formula & symmetry & method & remark & highest optical phonon frequency at Γ [cm⁻¹] \\
\hline
MnAu5 & No. 189 & r²SCAN & without LO-TO splitting & 160 \\
Ti5Ir & No. 12 & PBEsol & without LO-TO splitting & 294 \\